Computed values

When Eu on La's site in La3AgO6 [P2/m] (site 2n at 0.39 0.5 0.23) is calculated with DD-RSH-CAM, the trap level Et − Ev (+1/0) is 0.65 eV, the trap depth Ec − Et (+1/0) is 2.78 eV, the trap level Et − Ev (0/−4) is 2.57 eV and the trap depth Ec − Et (0/−4) is 0.86 eV.
We ran HSE06 on Cd vacancy in Hg2CdZnS4 [I-42m] (remark: further charges may be stable) and found that its trap level Et − Ev (+4/+2) is 0.42 eV, its trap depth Ec − Et (+4/+2) is 0.95 eV, its trap level Et − Ev (+2/0) is 0.76 eV, its trap depth Ec − Et (+2/0) is 0.61 eV, its trap level Et − Ev (0/−2) is 0.81 eV and its trap depth Ec − Et (0/−2) is 0.56 eV.
When a gallium antisite on the germanium site (Ga_{Ge}) in α-Ga4GeO8 [C2/m] is calculated with HSE06 (remark: further charges may be stable), the trap level Et − Ev (+1/0) is 0.65 eV, the trap depth Ec − Et (+1/0) is 3.63 eV, the trap level Et − Ev (0/−1) is 0.86 eV and the trap depth Ec − Et (0/−1) is 3.41 eV.
We ran HSE06 on an aluminum self-interstitial (Al_{i}) in LAO [Cmcm] and found that its trap level Et − Ev (+3/+1) is 4.39 eV and its trap depth Ec − Et (+3/+1) is 1.69 eV.